Computed values

formula	space group	system	functional	remark	result	measured
IrSc2Sn	P4/mmm	-	r2SCAN meta-GGA	-	stiffness coefficient c11 205 GPa; stiffness coefficient c12 48.6 GPa; stiffness coefficient c13 75.1 GPa; stiffness coefficient c33 125 GPa; stiffness coefficient c44 35.8 GPa; stiffness coefficient c66 38.0 GPa	-
AuIrS2	R-3m	600 K	r2SCAN meta-GGA	-	phonon frequency at which cumulative κ_lat reaches 50% of the total 68 1/cm; phonon frequency at which cumulative κ_lat reaches 90% of the total 139 1/cm	-
cubic BP	-	-	revTPSS	-	length of lattice vector a 4.529 Å	a = 4.538 Å (zincblende, 298 K)
AlGa4La	Cmcm	-	HSE06 hybrid DFT	-	computed bandgap energy 0.0 eV	-
BiIrTe	P213	neutral vacant Ir site (Va_Ir), supercell size: 48 atoms, reference: pure elements	r2SCAN meta-GGA	-	defect formation enthalpy ΔH_f 2.1 eV	-
(01-12)-oriented Bi2Se surface	P-3m1	top layer Bi, then Bi and Se	r2SCAN+rVV10	-	work function 4.2 eV	-
FeBeSi	Fdd2	-	r2SCAN meta-GGA	-	computed bandgap energy 0.9 eV	-
Mg8Mn	I4/mmm	-	r2SCAN meta-GGA	-	450 nm reflectance 85 %; 550 nm reflectance 84 %; 633 nm reflectance 84 %; 650 nm reflectance 84 %	-
CuInMgRh	Pmmm	-	DFT (PBEsol)	-	B_0 123 GPa	-
BiSbBr6	C2	-	r2SCAN+rVV10	-	energy above the convex hull 12 meV atom⁻¹; energy of cohesion 2.51 eV/atom; ρ_calc 4.88 g/cm³; energy of formation including the spin-orbit interaction -0.675 eV/atom	-
Rb2YScS4	P-3m1	-	r2SCAN meta-GGA	without LO-TO splitting	highest phonon wavenumber at q = 0 (without LO–TO splitting) 343 1/cm	-
C12H20Cl2CuN4O12	P-1	-	r2SCAN+rVV10	-	magnetization 0.025 T	-